DFT results

## Li₄TiO₄ (lithium orthotitanate) (Cmcm, #63)
the Bethe-Salpeter equation for an X-ray absorption spectrum (on r²SCAN's bands) results
remark: at one of O's 2 sites
X-ray absorption cross section at the first maximum of the oxygen K edge from the Bethe–Salpeter equation: 1.79 Mb